First-principles data

Within r2SCAN with HSE06 band edges, H in an interstitial position in GaPSeS$_3$ in P1, #1 (growth conditions giving the lowest defect formation energy) (remark: further charges may be stable) is found to have a charge-state +1 formation energy (E$_F$ at the VB maximum) of 0.01 eV, a charge-state 0 formation energy (E$_F$ at the VB maximum) of 1.84 eV and a charge-state -1 formation energy (E$_F$ at the VB maximum) of 3.58 eV.
Within r2SCAN with HSE06 band edges, a Zn vacancy in Mg$_2$ZnO$_3$ in Cmc2$_1$, #36 (growth conditions giving the lowest defect formation energy) is found to have a charge-state +2 formation energy (E$_F$ at the VB maximum) of 4.25 eV, a charge-state -1 formation energy (E$_F$ at the VB maximum) of 5.83 eV and a charge-state -2 formation energy (E$_F$ at the VB maximum) of 8.63 eV.